Calculated properties

According to r2SCAN+U, Ca3MnO4 (space group C2/m) has a F_vib(50 K) of 53 meV/atom, a F_vib(100 K) of 52 meV/atom, a F_vib(200 K) of 43 meV/atom, a F_vib(298 K) of 26 meV/atom, a F_vib(600 K) of -68 meV/atom and a F_vib(1000 K) of -248 meV/atom.
According to r²SCAN, ThCu2P2 (space group P-3m1) has a F_vib(50 K) of 33 meV/atom, a F_vib(100 K) of 30 meV/atom, a F_vib(200 K) of 11 meV/atom, a F_vib(298 K) of -18 meV/atom, a F_vib(600 K) of -149 meV/atom and a F_vib(1000 K) of -382 meV/atom.
At the r2SCAN+U level, Sr2CoUO6 (space group P21/c) shows a F_vib(50 K) of 52 meV/atom, a F_vib(100 K) of 49 meV/atom, a F_vib(200 K) of 37 meV/atom, a F_vib(298 K) of 16 meV/atom, a F_vib(600 K) of -88 meV/atom and a F_vib(1000 K) of -283 meV/atom.
At the r²SCAN level, ZnInGaO4 (space group Cmcm) shows a F_vib(50 K) of 64 meV/atom, a F_vib(100 K) of 62 meV/atom, a F_vib(200 K) of 53 meV/atom, a F_vib(298 K) of 35 meV/atom, a F_vib(600 K) of -55 meV/atom and a F_vib(1000 K) of -229 meV/atom.
According to r²SCAN, BaMo2O4(PO4)2 (space group P2_1/c) has a F_vib(50 K) of 86 meV/atom, a F_vib(100 K) of 84 meV/atom, a F_vib(200 K) of 75 meV/atom, a F_vib(298 K) of 59 meV/atom, a F_vib(600 K) of -21 meV/atom and a F_vib(1000 K) of -179 meV/atom.
At the r2SCAN+rVV10 level, K2NaAlAs2 (space group Ibam) shows a F_vib(50 K) of 28 meV/atom, a F_vib(100 K) of 24 meV/atom, a F_vib(200 K) of 3 meV/atom, a F_vib(298 K) of -29 meV/atom, a F_vib(600 K) of -170 meV/atom and a F_vib(1000 K) of -417 meV/atom.
According to r²SCAN, NbRhSi (space group Pnma) has a F_vib(50 K) of 45 meV/atom, a F_vib(100 K) of 43 meV/atom, a F_vib(200 K) of 31 meV/atom, a F_vib(298 K) of 9 meV/atom, a F_vib(600 K) of -97 meV/atom and a F_vib(1000 K) of -297 meV/atom.
According to r2SCAN+U, NiV(PO4)2 (space group P21/m) has a F_vib(50 K) of 93 meV/atom, a F_vib(100 K) of 92 meV/atom, a F_vib(200 K) of 86 meV/atom, a F_vib(298 K) of 74 meV/atom and a F_vib(1000 K) of -135 meV/atom.
According to r2SCAN+rVV10, calcium phosphide (space group Ia-3) has a F_vib(50 K) of 36 meV/atom, a F_vib(100 K) of 33 meV/atom, a F_vib(200 K) of 18 meV/atom, a F_vib(298 K) of -8 meV/atom, a F_vib(600 K) of -129 meV/atom and a F_vib(1000 K) of -349 meV/atom.
At the r²SCAN level, PdNb2O6 (space group C2/c) shows a F_vib(50 K) of 68 meV/atom, a F_vib(100 K) of 67 meV/atom, a F_vib(200 K) of 58 meV/atom, a F_vib(298 K) of 42 meV/atom, a F_vib(600 K) of -43 meV/atom and a F_vib(1000 K) of -210 meV/atom.
At the r²SCAN level, V3Fe (space group Pm-3n) shows a F_vib(50 K) of 42 meV/atom, a F_vib(100 K) of 41 meV/atom, a F_vib(200 K) of 29 meV/atom, a F_vib(298 K) of 8 meV/atom, a F_vib(600 K) of -99 meV/atom and a F_vib(1000 K) of -298 meV/atom.
At the r²SCAN level, LaAs2P (space group Pm) shows a F_vib(50 K) of 30 meV/atom, a F_vib(100 K) of 25 meV/atom, a F_vib(200 K) of 5 meV/atom, a F_vib(298 K) of -26 meV/atom, a F_vib(600 K) of -165 meV/atom and a F_vib(1000 K) of -408 meV/atom.